DFT results

Crystal, Space group, Method, Result
Ba2Pt4InGe3, P-4m2, r²SCAN, E above hull 67 meV per atom; cohesion energy 4.87 eV atom⁻¹; total density of states (TDOS) at EF 0.58 per eV per atom; unrenormalized Sommerfeld coefficient γ0 13.7 mJ/(mol K²); density 10.66 g/cm3; formation energy with SOC -0.762 eV atom⁻¹
Al3 Ga2 Ti3, Pmmm, r²SCAN, E above hull 20 meV per atom; cohesion energy 4.28 eV atom⁻¹; total density of states (TDOS) at EF 0.45 per eV per atom; unrenormalized Sommerfeld coefficient γ0 8.56 mJ/(mol K²); density 4.85 g/cm3